First-principles data

* Co3 Cu2 Ni2 (C2/m): r²SCAN unit cell volume 152.7 Å³, number of atoms in the cell 14
* C1 In2 O1 (R-3m): PBE unit cell volume (hexagonal axes, Z = 3) 168.2 Å³, volume per atom 14.02 Å³
* C1 Hf1 In1 Ti1 V1 (Pmmm): vdW-DF2 cell volume V 83.04 Å³, number of atoms in the cell 5
* Fe2 Mo3 O8 (P63mc): r²SCAN cell volume (26 atoms) 286.3 Å³
* LaIn3O6 (R-3): HSE06 unit cell volume (hexagonal axes, 30 atoms) 462.0 Å³, volume per atom 15.40 Å³
* O4 Si1 Ti1 (I-4): HSE06 cell volume 243.7 Å³, number of formula units Z 2
* GeVO4F (P21/m): r2SCAN+rVV10 unit cell volume (Z = 2) 171.1 Å³
* Sn (Pm-3m): LDA volume of the conventional unit cell (1 atom) 26.98 Å³, volume per atom 26.98 Å³
* C2 Eu1 Ir1 (Amm2): r²SCAN conventional cell volume (Z = 2) 117.9 Å³
* LiAgTe (P4/nmm): r2SCAN+rVV10 volume of the conventional unit cell 130.4 Å³, number of atoms in the cell 6
* I6 Rb2 Tc1 (I4/m): r2SCAN+rVV10 unit cell volume (Z = 2) 710.5 Å³
* 4H-CdI2: HSE06+D3 conventional cell volume 205.0 Å³, number of formula units Z 2
* Ca2 Se4 Ti1 (P1): r²SCAN volume of the unit cell (77 atoms) 1982 Å³
* Al2 O5 Si1 (C2/c): r²SCAN volume of the conventional unit cell 269.6 Å³, number of atoms in the cell 32
* In2O3 (R3m): MACE-MPA-0 (machine-learned potential) unit cell volume (hexagonal axes) 209.8 Å³, number of formula units Z 3, volume per atom 13.98 Å³
* N2 Ru1 Sr2 (C2/m): r²SCAN unit cell volume (Z = 4) 370.0 Å³, volume per atom 18.50 Å³
* lithium azide (LiN3): PET-OMat-S (machine-learned potential) volume of the unit cell (Z = 2) 88.95 Å³
* As1 Na6 O8 P1 (P23): SevenNet-0 (machine-learned potential) conventional cell volume (Z = 1) 223.7 Å³
* ordered HgS0.25Te0.75 (Cm): Stillinger-Weber (force field) cell volume V (16 atoms) 501.0 Å³
* Ba7 O17 V4 (R-3m): r²SCAN unit-cell volume (hexagonal axes) 1526 Å³, number of atoms in the cell 84, volume per atom 18.17 Å³
* Ti2Pd2GaBi (I-42d): r²SCAN volume of the conventional unit cell (24 atoms) 460.9 Å³, volume per atom 19.20 Å³
* Sn2SiGeSe6 (R3): LDA unit cell volume (hexagonal axes) 707.7 Å³, number of formula units Z 3
* K1 La1 Te2 (R-3m): SCAN+rVV10 volume of the conventional unit cell (hexagonal axes) 462.2 Å³, number of atoms in the cell 12
* S7 Se1 V1 W3 (P3m1): PBE+D3(BJ) unit-cell volume 209.3 Å³, number of atoms in the cell 12